Calculated properties

r2SCAN, for the best-conducting or the mean polarisation run on Ta4N5 (I4/m) finished: photon energy at which the interband ε_2 reaches 1 for the best-conducting or the mean polarization = 0.80 eV, lowest plasmon resonance energy (max-conductivity or avg. polarization) = 3.04 eV